At the LDA level, C2 Si1 V5 [I4/mcm] shows a cell volume of 326.1 Å³, a number of formula units Z of 4 and a volume per atom of 10.19 Å³.
At the r2SCAN+U level, Li1 Np1 O6 V1 [P-1] shows a volume of the conventional unit cell of 260.1 Å³ and a number of formula units Z of 2.
According to GFN1-xTB (tight binding), tungstenite (tungsten disulfide) [P63/mmc] (remark: doubtful: it relaxed to a cell whose proportions differ from the given one's by over 8%) has a conventional cell volume of 102.5 Å³ and a number of formula units Z of 2.
At the rSCAN level, Co1 Fe1 Mn1 Pt1 [Pmmm] shows a unit cell volume of 52.71 Å³ and a number of atoms in the cell of 4.
According to rigid-ion Morse (force field), low quartz (silica) has a unit cell volume (Z = 3) of 114.1 Å³.
According to r2SCAN, Sr3CaTi4O12 [Pm] has a conventional cell volume (20 atoms) of 235.8 Å³.
At the PET-OMAD-S (machine-learned potential) level, As3 Mg8 N2 Sb1 [Amm2] shows a cell volume (28 atoms) of 489.8 Å³.
At the MACE-MPA-0 (machine-learned potential) level, Co1 Fe2 Ni3 [P1] shows a unit cell volume (6 atoms) of 68.07 Å³ and a volume per atom of 11.35 Å³.
At the PET-MAD-S 1.6 (machine-learned potential) level, InAl2NAs2 [Cm] shows a unit cell volume (12 atoms) of 231.9 Å³.
According to HSE06, Ag5 Al25 S38 Se2 [C2] has a cell volume (140 atoms) of 2605 Å³ and a volume per atom of 18.61 Å³.
According to SevenNet-0 (machine-learned potential), Ba1 Hf2 O6 Pb1 [I-42m] has a cell volume V of 290.2 Å³ and a number of formula units Z of 2.
At the r2SCAN level, LiZrRhPt [F-43m] shows a cell volume V (16 atoms) of 249.8 Å³.
At the r2SCAN level, vanadium monosulfide [Pmmn] shows a unit cell volume (4 atoms) of 63.64 Å³ and a volume per atom of 15.91 Å³.
At the r2SCAN level, In1 Mg2 Sn2 [P4/mbm] shows a unit cell volume of 250.9 Å³ and a number of formula units Z of 2.
At the LDA level, Ga4P3N [Pm-3m] shows a cell volume of 118.3 Å³ and a number of formula units Z of 1.
At the r2SCAN level, Pb11 Si1 Sn2 [R3m] shows a volume of the conventional unit cell (hexagonal axes, 42 atoms) of 1648 Å³.